Computed values

With WC, we obtain for CuMnAs (P4/nmm, no. 129) (remark: not the ground state) a total spin moment of 2.77 μB per formula unit.
Calculations on VMo2PtSe8 (P2/m, no. 10) with r2SCAN+rVV10 (remark: another spin order may be lower) yield a total spin moment of 1.31 μB per formula unit.
With GAM, we obtain for Ti3Co3Pt2Al2 (C2/m, no. 12) (remark: another spin order may be lower) a total spin moment of 3.47 μB per formula unit.
Calculations on Ba3NiRh (P-6m2, no. 187) with r2SCAN+rVV10 yield a total spin moment of 0.94 μB per formula unit.
Calculations on thallium tetrathiophosphate (Tl3PS4) (Cmcm, no. 63) with DFT-r2SCAN yield a total spin moment of 0.00 μB per formula unit.
With r2SCANh, we obtain for BaSrZr2S6 (Pmc21, no. 26) a total spin moment of 0.00 μB per formula unit.
Calculations on La2Zn8Al9 (R-3m, no. 166) with DFT-r2SCAN yield a total spin moment of 0.00 μB per formula unit.
With rev-vdW-DF2, we obtain for VZrS2Se2 (C2/m, no. 12) (remark: another spin order may be lower) a total spin moment of 1.01 μB per formula unit.